Calculated properties

formula  symmetry  theory  result
intermetallic Sc₄Hf₃Os₅  P3m1, #156  DFT-r2SCAN  unit cell volume 211.1 Å³; number of atoms in the cell 12; volume per atom 17.59 Å³
HgGaSbS  R3m, #160  DFT-r2SCAN  unit cell volume (hexagonal axes) 331.0 Å³; number of formula units Z 3
intermetallic SrSmThAl₆  P6mm, #183  DFT-r2SCAN  unit cell volume 223.7 Å³; number of atoms in the cell 9
intermetallic SrPdAu₄In  I4̄m2, #119  DFT-r2SCAN  unit cell volume (Z = 2) 283.2 Å³
ZrTiZn  I4mm  DFT-r2SCAN  unit cell volume (Z = 2) 109.5 Å³; volume per atom 18.25 Å³
Mg₂AgInS₄ (magnesium silver indium sulfide)  Fmm2, #42  PET-OMat-S (machine-learned potential)  unit cell volume (Z = 4) 771.0 Å³
IrSn3As3  Cm  r2SCAN+rVV10  unit cell volume (14 atoms) 326.6 Å³; volume per atom 23.33 Å³
ordered Cd₀.₅Zn₀.₅Te  R3m, #160  vdW-DF-cx+U  unit cell volume (hexagonal axes) 373.2 Å³; number of atoms in the cell 12
intermetallic Ag₅Sn  C2, #5  DFT-PBEsol  unit cell volume (12 atoms) 211.1 Å³; volume per atom 17.59 Å³
intermetallic Ba₂MgCuZn₂  Ibam, #72  DFT-r2SCAN  unit cell volume (Z = 4) 691.4 Å³
KFe₃VO₇ (potassium iron vanadium oxide)  P3, #143  DFT-r2SCAN  unit cell volume 158.5 Å³; number of atoms in the cell 12; volume per atom 13.21 Å³
Zr₃Pt₂CuIn₂Sb  I4̄m2, #119  DFT-r2SCAN  unit cell volume 380.5 Å³; number of formula units Z 2